With DFT-PBEsol, we obtain for ReRb₂Br₆ (Fm3̄m) (remark: not the ground state) a conventional cell volume (36 atoms) of 1139 Å³.
With DFT (r2SCAN), we obtain for GaPdSm (Pnma) a unit cell volume (12 atoms) of 243.2 Å³ and a volume per atom of 20.27 Å³.
With DFT (r2SCAN), we obtain for InTaHf₂C₂ (P6₃/mmc) a unit-cell volume of 183.0 Å³ and a number of formula units Z of 2.
Calculations on BC₂N (Pmm2) with LAK yield a conventional cell volume (Z = 1) of 23.84 Å³.